GaAs(111)B [F-43m]/InP(111)A [F-43m] heterointerface, fit 3 / r2SCAN+rVV10 with dielectric-dependent hybrid r2SCAN band edges (remark: not checked against measurements) / VBM of GaAs relative to InP 0.41 eV / CBM of GaAs relative to InP 0.22 eV; vs expt.: the interface of InP with GaAs: conduction band offset 0.43 eV (in size)
F-43m CdSe(110) on R-3m RbTbS2(10-14) / r2SCAN+rVV10 with HSE06 band edges (remark: 4f levels left out) / VBM of CdSe relative to RbTbS2 0.12 eV / CBM of CdSe relative to RbTbS2 -1.62 eV
MgS(100) [Fm-3m]/FeP2(101) [Pnnm] heterointerface / r2SCAN+rVV10 with HSE06 band edges / VBM of MgS relative to FeP2 -1.24 eV / CBM of MgS relative to FeP2 0.98 eV
Cu2CdGeTe4(001) [I-42m]/HfPdSn(100) [F-43m] heterointerface / r2SCAN+rVV10 with HSE06 band edges / VBM of Cu2CdGeTe4 relative to HfPdSn -0.08 eV / CBM of Cu2CdGeTe4 relative to HfPdSn -0.14 eV
GaN(110) [F-43m]/SrMg2N2(0001) [P-3m1] heterointerface / r2SCAN+rVV10 with HSE06 band edges / VBM of GaN relative to SrMg2N2 -0.740 eV / CBM of GaN relative to SrMg2N2 -0.682 eV
CdSe(110) [F-43m]/CuAlTe2(110) [I-42d] heterointerface, fit 4 / r2SCAN+rVV10 (remark: this method missed its lab check) / VBM of CdSe relative to CuAlTe2 -0.96 eV / CBM of CdSe relative to CuAlTe2 -1.61 eV
Pbam Pb3O4(100) on F-43m AlAs(110) / r2SCAN+rVV10 with HSE06 band edges / VBM of Pb3O4 relative to AlAs -0.77 eV / CBM of Pb3O4 relative to AlAs -1.01 eV
KTaO3(110) [Pm-3m]/RbTmO2(10-11) [R-3m] heterointerface / r2SCAN+rVV10 with HSE06 band edges (remark: 4f levels left out) / VBM of KTaO3 relative to RbTmO2 -0.722 eV / CBM of KTaO3 relative to RbTmO2 -2.41 eV
P63mc ZnO(10-10) on R-3m AgScO2(11-20), fit 3 / r2SCAN+rVV10 with HSE06 band edges / VBM of ZnO relative to AgScO2 -0.265 eV / CBM of ZnO relative to AgScO2 -1.27 eV
ThSe2(101) [Pnma]/Te(10-10) [P3121] heterointerface / r2SCAN+rVV10 with HSE06 band edges / VBM of ThSe2 relative to Te -1.18 eV / CBM of ThSe2 relative to Te -0.54 eV
Ba2PCl(10-14) [R-3m]/Si(110) [Fd-3m] heterointerface, fit 2 / r2SCAN+rVV10 with HSE06 band edges / VBM of Ba2PCl relative to Si -0.980 eV / CBM of Ba2PCl relative to Si -0.281 eV
Fm-3m MgS(100) on F-43m BeSe(100) / r2SCAN+rVV10 with HSE06 band edges / VBM of MgS relative to BeSe -0.966 eV / CBM of MgS relative to BeSe -0.467 eV
I41/amd HfSiO4(101) on P4/nbm BaAl2Te4(100) / r2SCAN+rVV10 with HSE06 band edges / VBM of HfSiO4 relative to BaAl2Te4 -2.77 eV / CBM of HfSiO4 relative to BaAl2Te4 2.51 eV
P-3m1 SrMg2Bi2(0001) on Pnma SrHfO3(010) / r2SCAN+rVV10 with HSE06 band edges / VBM of SrMg2Bi2 relative to SrHfO3 4.56 eV / CBM of SrMg2Bi2 relative to SrHfO3 -0.62 eV
BAs(111)B [F-43m]/NaErS2(0001) [R-3m] heterointerface / r2SCAN+rVV10 with HSE06 band edges (remark: 4f levels left out) / VBM of BAs relative to NaErS2 0.48 eV / CBM of BAs relative to NaErS2 -0.90 eV
TbN(100) [Fm-3m]/Ga7Te10(01-12) [R32] heterointerface / r2SCAN+rVV10 with HSE06 band edges (remark: 4f levels left out) / VBM of TbN relative to Ga7Te10 -0.51 eV / CBM of TbN relative to Ga7Te10 -1.26 eV
Ge3N4(10-10) [P31c]/KLaTe2(10-14) [R-3m] heterointerface / r2SCAN+rVV10 with HSE06 band edges / VBM of Ge3N4 relative to KLaTe2 -0.914 eV / CBM of Ge3N4 relative to KLaTe2 0.950 eV
BaTe(100) [Fm-3m]/Cs2P3(100) [Fmmm] heterointerface / r2SCAN+rVV10 with HSE06 band edges / VBM of BaTe relative to Cs2P3 -0.94 eV / CBM of BaTe relative to Cs2P3 -0.28 eV
P3121 GeO2(10-11) on Pnma YAlO3(100) / r2SCAN+rVV10 with HSE06 band edges / VBM of GeO2 relative to YAlO3 -0.05 eV / CBM of GeO2 relative to YAlO3 -1.97 eV
LaNbO4(22-1) [C2/c]/SrMoO4(112) [I41/a] heterointerface / r2SCAN+rVV10 with HSE06 band edges / VBM of LaNbO4 relative to SrMoO4 0.69 eV / CBM of LaNbO4 relative to SrMoO4 0.77 eV
SiC(111)A [F-43m]/GaN(111)B [F-43m] heterointerface, fit 4 / r2SCAN+rVV10 (remark: not checked against measurements) / VBM of SiC relative to GaN 1.11 eV / CBM of SiC relative to GaN 0.65 eV; vs expt.: the interface of GaN with SiC: valence band offset 0.48 eV (in size, (0001) face, type II, capacitance-voltage); the interface of SiC with GaN: conduction band offset 0.62 eV (in size, on 6H-SiC, type-II)
BiOCl(001) [P4/nmm]/SrTiO3(100) [Pm-3m] heterointerface / r2SCAN+rVV10 with HSE06 band edges / VBM of BiOCl relative to SrTiO3 -1.90 eV / CBM of BiOCl relative to SrTiO3 -1.87 eV
BeO(0001)A [P63mc]/GdScO3(110) [Pnma] heterointerface / r2SCAN+rVV10 with HSE06 band edges (remark: 4f levels left out) / VBM of BeO relative to GdScO3 -0.76 eV / CBM of BeO relative to GdScO3 2.55 eV
CdCN2(01-12) [R-3m]/Cu2ZnSnS4(100) [I-4] heterointerface / r2SCAN+rVV10 with HSE06 band edges / VBM of CdCN2 relative to Cu2ZnSnS4 -0.970 eV / CBM of CdCN2 relative to Cu2ZnSnS4 1.30 eV
GaP(110) [F-43m]/GaAs(110) [F-43m] heterointerface / r2SCAN+rVV10 with HSE06 band edges / VBM of GaP relative to GaAs -0.59 eV / CBM of GaP relative to GaAs 0.31 eV
CuBr(100) [F-43m]/AlInP2(001) [P-4m2] [zincblende (100)] heterointerface, fit 4 / HSE (remark: this method missed its lab check) / VBM of CuBr relative to AlInP2 0.29 eV / CBM of CuBr relative to AlInP2 0.28 eV
P63mc GaN(0001)A on P63/mmc InGaO3(0001) / r2SCAN+rVV10 with HSE06 band edges / VBM of GaN relative to InGaO3 0.49 eV / CBM of GaN relative to InGaO3 0.39 eV
BaSnF6(10-10) [R-3]/SrO(100) [Fm-3m] heterointerface / r2SCAN+rVV10 with HSE06 band edges / VBM of BaSnF6 relative to SrO -3.48 eV / CBM of BaSnF6 relative to SrO -0.51 eV
Fm-3m CaO(100) on Pm-3m Ca3PN(100) / r2SCAN+rVV10 with HSE06 band edges / VBM of CaO relative to Ca3PN -2.86 eV / CBM of CaO relative to Ca3PN 0.835 eV
P21/c Ag2SiS3(001) on F-43m BP(100) / r2SCAN+rVV10 with HSE06 band edges / VBM of Ag2SiS3 relative to BP -1.19 eV
AlInN2(010) [Pmc21] [wurtzite (10-10)]/Sr3V2O8(0001) [R-3m] heterointerface / r2SCAN+rVV10 with HSE06 band edges / VBM of AlInN2 relative to Sr3V2O8 2.38 eV / CBM of AlInN2 relative to Sr3V2O8 -0.34 eV
MgGeAs2(001) [I-42d]/Sr2Nb2O7(010) [Cmc21] heterointerface / r2SCAN+rVV10 with HSE06 band edges / VBM of MgGeAs2 relative to Sr2Nb2O7 3.43 eV / CBM of MgGeAs2 relative to Sr2Nb2O7 0.886 eV